According to r²SCAN+rVV10 with HSE06 band edges, R-3m Bi(01-12) on R-3m Ca2PI(10-14) (remark: this method failed a lab check: a barrier's change between two metals on one substrate) has an electron injection barrier of 1.08 eV and a hole injection barrier of 1.25 eV.

At the r²SCAN+rVV10 level, Cl$_9$Cs$_5$Nb$_2$S$_4$ (Immm, #71) (at T = 300 K) shows a κ$_{ph}$ ∥ a of 0.74 W/(m·K), a lattice thermal conductivity along the b axis of 0.55 W/(m·K) and a c-axis lattice thermal conductivity of 0.68 W/(m·K).

According to r2SCAN meta-GGA, Ba$_2$F$_6$ORu (Cc, #9) has a mean on-site force constant Φ$_{ii}$ of Ba of 92 N/m, a mean on-site force constant Φ$_{ii}$ of Ru of 633 N/m, a mean on-site force constant Φ$_{ii}$ of O of 282 N/m and a mean on-site force constant Φ$_{ii}$ of F of 95 N/m.

At the r²SCAN+rVV10 level, SnSbAs (Imm2) shows a bulk modulus of 56 GPa.

According to r²SCAN+rVV10 with HSE06 band edges, the body-centered cubic Li(100)/rhombohedral MgCN$_2$(01$\bar{1}$2) interface (remark: this method failed a lab check: a barrier's change between two metals on one substrate) has an electron injection barrier of 1.41 eV and a hole injection barrier of 3.61 eV.

At the r²SCAN with HSE06 band edges level, Y-site Zr (ZrY) in orthorhombic perovskite yttrium scandate (defect formation energy minimized over growth conditions) shows a defect formation energy with E$_F$ halfway between the VBM and CBM of -0.50 eV.

According to DFT (PBEsol), CsHSe (P2$_1$/m, #11) has an E$_f$ of -0.71 eV/atom. Experimentally, CsHSe (Pm-3m) has a formation enthalpy of -36.7 kcal/mol (298 K).

At the r2SCAN meta-GGA level, Fe$_2$Pt (P6$_3$/mmc, #194) shows a cell volume per atom of 12.9 Å³/atom.